DFT results

Ni3PtFeMn (Pmmm), (1,1) superlattice by GGA-PBEsol => DOS within ~0.4 eV of EF 1.283 states/eV per atom, spin polarization near EF -22.60 %, maximum local spin moment 3.215 μB
Ca2SrSe3 (Immm) by r2SCAN+rVV10 => Ca quadrupolar coupling constant CQ (absolute value) 0.486 MHz, max. NQR freq. (Ca) 0.102 MHz
Pd3S2 (C2/c) by r²SCAN => imaginary part of the dielectric constant due to interband transitions at 0.5 eV 73, imaginary part of the dielectric constant due to interband transitions at 0.75 eV 35, imaginary part of the dielectric constant due to interband transitions at 1 eV 28, imaginary part of the dielectric constant due to interband transitions at 1.25 eV 28, imaginary part of the dielectric constant due to interband transitions at 1.5 eV 26, imaginary part of the dielectric constant due to interband transitions at 2 eV 15
AgKCl4 (C2/c) by r2SCAN+rVV10 shifted to the HSE06 gap => calculated offset of the absorption onset above the band gap 0.07 eV, photon energy hν at the 10 per micron onset of direct absorption 2.20 eV, direct optical absorption coefficient α at λ = 589 nm 0.00 per μm, maximum theoretical PV efficiency for a 0.5-micrometer-thick absorber (direct absorption only) 18.6 %
Gd3Co11B4 (P6/mmm) by r²SCAN => saturation magnetization 0.58 T, DOS spin polarization at EF 50 % [lab value: saturation moment per atom 0.633 μB]
Tl2Sb4S (P-3m1), (0001) surface by r2SCAN+rVV10 => surface energy σ 0.20 J m-2
NdGeBO5 (P21/c) by r²SCAN => average partial charge on neodymium by Bader partitioning 2.32 e, average partial charge on germanium by Bader partitioning 2.51 e, average partial charge on boron by Bader partitioning 2.43 e, average partial charge on oxygen by Bader partitioning -1.45 e
Nb2Ba2O7 (C2/m) by HSE06 => calculated E_gap 5.81 eV